Calculated properties

Crystal; Space group; Functional; Net magnetic moment per formula unit [μB]
Ra2ZrTaO6; Fm-3m; r²SCAN; 0.00
Rb2RhInH6; Fm-3m; r2SCANh; 0.00